First-principles data

PET-OMAD-S (machine-learned potential) predicts that WO3 (Pm-3m) has a unit cell volume (4 atoms) of 55.13 Å³.

PBEsol predicts that Ag₂CuRh (P4/mmm) has a unit cell volume of 58.09 Å³ and a number of atoms in the cell of 4.

r²SCAN+U predicts that AlFeSr₂O₅ (Cmc2₁) has a unit cell volume (Z = 4) of 466.6 Å³.

r2SCAN gives Nb4VS8 (P63/mmc) a unit cell volume (26 atoms) of 473.5 Å³ and a volume per atom of 18.21 Å³.

r²SCAN+U gives Cu3V4O12 (Cm) a unit cell volume (38 atoms) of 377.7 Å³.

PBEsol gives FeAlSr₂O₆ (Fm3̄m) (remark: not the ground state) a unit cell volume of 424.5 Å³ and a number of atoms in the cell of 40.

MACE-MPA-0 (machine-learned potential) gives GaAg₂ScS₄ (I4̄) a unit cell volume of 376.1 Å³ and a number of atoms in the cell of 16.

r2SCAN gives ScZr3P4 (P2/c) a unit cell volume (Z = 2) of 296.6 Å³.

r2SCAN predicts that AgZn₅Au₂La₄ (Fmm2) has a unit cell volume of 1120 Å³ and a number of atoms in the cell of 48.

HSE06 gives zircon-type praseodymium chromate(V) a unit cell volume (Z = 4) of 349.7 Å³.

SevenNet-0 (machine-learned potential) gives TiHfSr₂O₆ (P4mm) a unit cell volume of 133.1 Å³ and a number of formula units Z of 1.

HSEsol predicts that Ruddlesden–Popper Sn₂Ba₃O₇ has a unit cell volume (24 atoms) of 358.8 Å³ and a volume per atom of 14.95 Å³.

r2SCAN gives chalcopyrite lithium gallium telluride a unit cell volume of 480.6 Å³, a number of formula units Z of 4 and a volume per atom of 30.04 Å³.

r2SCAN gives AgAu5 (P4/mmm) a unit cell volume of 104.9 Å³ and a number of atoms in the cell of 6.

PET-OMat-S (machine-learned potential) gives GaBSbP (I2₁2₁2₁) a unit cell volume (16 atoms) of 309.0 Å³.

LDA gives ZnNiPtTi (F222) a unit cell volume of 207.9 Å³ and a number of formula units Z of 4.

LDA gives SnSb₇ (R3m) a unit cell volume (hexagonal axes, Z = 3) of 701.7 Å³.

r²SCAN+rVV10 predicts that Mn₅S₈ (C2/m) has a unit cell volume (26 atoms) of 462.5 Å³.

r²SCAN+rVV10 gives Cu4WSe5 (P-421m) a unit cell volume of 837.6 Å³ and a number of formula units Z of 4.

r²SCAN+rVV10 predicts that Bi₂O₅S (I4₁/a) has a unit cell volume of 550.1 Å³, a number of formula units Z of 4 and a volume per atom of 17.19 Å³.

PBEsol gives Ba2AgAuAsP (Cm) (remark: doubtful: it relaxed to a cell whose proportions differ from the given one's by over 8%) a unit cell volume (24 atoms) of 618.2 Å³.

r²SCAN+rVV10 predicts that In₄MgTe₄ (R3̄m) has a unit cell volume (hexagonal axes) of 1649 Å³ and a number of atoms in the cell of 54.

PET-OMAD-S (machine-learned potential) gives GaGe (I4̄m2) a unit cell volume of 72.48 Å³, a number of atoms in the cell of 4 and a volume per atom of 18.12 Å³.

optB86b-vdW gives BiIn₂S (R3̄m) a unit cell volume (hexagonal axes) of 319.4 Å³, a number of formula units Z of 3 and a volume per atom of 26.62 Å³.